| crystal | symmetry | case | theory | BEEF-vdW energy relative to the mixture of competing phases [meV atom⁻¹] |
|---|---|---|---|---|
| Y7Th2C3N3F6 | Cm | compare: mixture | BEEF-vdW against the same mixture relaxed again | 21 |